{"formula": "Sr3Pd2", "sg": "P63/mmc", "xc": "r2SCAN meta-GGA", "volume of the conventional unit cell (Z = 2) [Å³]": 320.0, "volume per atom [Å³]": 32.00}
{"formula": "VPO5 (oxovanadium(V) phosphate)", "sg": "P4/nmm", "xc": "PET-OMAD-S+D3(BJ) (machine-learned potential)", "volume of the conventional unit cell [Å³]": 158.2, "number of formula units Z": 2, "volume per atom [Å³]": 11.30}
{"formula": "Sn3GeSe8", "sg": "P-3m1", "xc": "rev-vdW-DF2", "volume of the conventional unit cell [Å³]": 305.1, "number of formula units Z": 1, "volume per atom [Å³]": 25.43}
{"formula": "Ag2HgGeTe4", "sg": "I-42m", "xc": "HSE06 hybrid DFT", "volume of the conventional unit cell [Å³]": 517.1, "number of atoms in the cell": 16}